We ran GGA-PBEsol on AlB2-type TaB2 (space group P6/mmm) and found that its density of states within about 0.2 eV of the Fermi level is 0.322 states/eV per atom, its mean Fermi velocity is 8.893 10⁵ m/s, its Drude plasma energy (mean over directions) is 9.137 eV, its Drude plasma energy (in the basal plane) is 9.018 eV, its Drude plasma energy (along c) is 9.370 eV and its resistivity times mean free path, ρλ (mean over directions) is 5.798 10⁻¹⁶ Ω m².

We ran r2SCAN+rVV10 on orthorhombic Pd2Pb2As (space group Cmc2_1, No. 36) and found that its net moment is 0.00 μB per atom.

We ran r²SCAN on cubic NbV2In (space group Fm-3m, No. 225) and found that its net moment is 0.00 μB per atom.

When orthorhombic CaNiGe (space group Pnma, No. 62) (no spin) is calculated with r²SCAN, the density is 5.33 g/cm³, the cohesive energy is 4.08 eV/atom and the states at Fermi level is 0.63 per eV per atom.